First-principles data

Task: estimate the DFT (r2SCAN) result for ReIr2 (space group Cmcm).
Answer: DOS at the Fermi level (SOC included) 0.52 per eV per atom

Q: What does DFT (r2SCAN) give for YZnSi (space group P-6m2)?
A: The Si-site V_zz is -0.27 ×10²¹ V/m² and the electric field gradient asymmetry η at the silicon nucleus is 0.00.

Task: estimate the DFT (r2SCAN) result for MgGeN2 (space group Cm).
Answer: hole effective mass along b 0.49 m₀ and hole mass 2° off the a-axis 14 m₀

Task: estimate the DFT (r2SCAN) result for La2Rh2Ir3B4 (space group Fmmm).
Answer: spectral reflectance R(λ) at 450 nm 47 %, spectral reflectance R(λ) at 550 nm 49 %, spectral reflectance R(λ) at 633 nm 54 % and spectral reflectance R(λ) at 650 nm 54 %

Task: estimate the DFT (r2SCAN) result for Ir2TiAl (space group I4/mmm).
Answer: Ir phonon band center 124 cm⁻¹, Ti phonon band center 253 cm⁻¹ and Al phonon band center 298 cm⁻¹

Task: estimate the r2SCAN and r2SCAN+rVV10 result for ZnMoTeO6 (space group P2_12_12) (remark: signs depend on the cell's orientation).
Answer: electronic EO coefficient r52^el -1.34 pm/V, electronic EO coefficient r41^el -1.29 pm/V and electronic EO coefficient r63^el -1.03 pm/V

Q: What does r2SCAN+rVV10 give for RbOsO4 (space group Pbcn)?
A: The magnetic moment per atom is 0.00 μB/atom.

Q: What does r2SCAN+rVV10 give for a (100)-oriented surface of SnGeS3 (space group P2_1/c) (S termination above Ge)?
A: The specific surface energy is 0.17 J/m2.